{"formula": "LaCoGa6", "sg": "P4/mmm, #123", "xc": "BEEF-vdW", "bulk modulus [GPa]": 76}
{"formula": "Sr2MgOsSi2", "sg": "P4/nmm, #129", "xc": "GGA-PBEsol", "bulk modulus [GPa]": 53}
{"formula": "CdHg5S5Se", "sg": "P3m1, #156", "xc": "PET-OMAD-S (machine-learned potential)", "bulk modulus [GPa]": 57}
{"formula": "GaTeCl", "sg": "Pnnm, #58", "xc": "r²SCAN+rVV10", "bulk modulus [GPa]": 22}